Compound  Symmetry  System  Functional  Remark  Result
CuGaO2  Pna21  -  r2SCAN meta-GGA  -  main component Vzz of the EFG tensor at Cu -5.88 ×10²¹ V/m²; ηQ(Cu) 0.97; unsigned quadrupole coupling constant (QCC) of Cu 31.3 MHz; highest ν_NQR(Cu) 17.9 MHz; main component Vzz of the EFG tensor at Ga -0.70 ×10²¹ V/m²; ηQ(Ga) 0.50
La2Hf2O7(110) on Ir(110)  -  -  r2SCAN+rVV10  an idealized interface; this method failed its lab check  inverse areal capacitance of the interface with ions free to relax 2.5 m²/F; relaxed-ion interfacial contribution to the equivalent oxide thickness 0.9 angstrom
Dy2OS2  P21/c, #14  N on the S site, site 4e at 0.42 0.22 0.47  r2SCAN with HSE06 band edges  4f levels left out  (3+/2+) charge transition level below the CBM 3.50 eV; (2+/1+) charge transition level above the VBM 0.47 eV; (2+/1+) charge transition level below the CBM 3.07 eV; (1+/1-) charge transition level above the VBM 1.40 eV; (1+/1-) charge transition level below the CBM 2.14 eV
ZrPd4Au4  I4/mmm  -  HSE06 hybrid DFT  -  calculated electronic band gap 0.00 eV
Co2TaAs2  P-3m1, #164  on the lattice of TaCo2P2  PET-OMat-S (machine-learned potential)  -  lowest Γ-point phonon frequency excluding acoustic modes (imaginary reported as negative) 153.2 cm-1
V2ZnO2F8  P-1, #2  -  r2SCAN+rVV10 and r2SCAN  -  centre of the most intense infrared absorption band 574 cm-1; integrated IR intensity (strongest peak) 1471 km/mol; total IR intensity 4569 km/mol; highest LO frequency of the IR-active modes 1143 cm-1
TcBa2H7  Cm, #8  -  DFT (PBEsol)  -  ΔHf -0.48 eV/atom
MoZr3CN3  P4/mmm, #123  -  MACE-MPA-0 (machine-learned potential)  -  lowest Γ-point phonon frequency excluding acoustic modes (imaginary reported as negative) 89.23 cm-1